Calculated properties

* rocksalt ThC(100) slab [Fm3̄m], ThC-terminated, with ThC beneath: DFT-r2SCAN half the trace of the surface stress tensor (tensile positive) 3.1 N/m
* chalcopyrite CuGaSe₂: revTPSS formation enthalpy -0.39 eV/atom [experiment: formation enthalpy = -316.6 kJ/mol, or -0.8203 eV/atom]
* BaNd₂S₄ [Pnma]: r2SCAN+rVV10 V_zz at the Ba nucleus -4.19 ×10²¹ V/m², EFG asymmetry (Ba) 0.61, unsigned quadrupole coupling constant (QCC) of Ba 23.9 MHz, highest Ba NQR frequency 12.7 MHz
* Y₂TaPdS₆ [R3̄m]: r2SCAN+rVV10 (remark: the magnetic order is undecided) largest site-resolved magnetic moment 0.97 μ_B, saturation magnetisation μ_0M_s 0.05 T, magnitude of the spin polarization at the Fermi level 100 %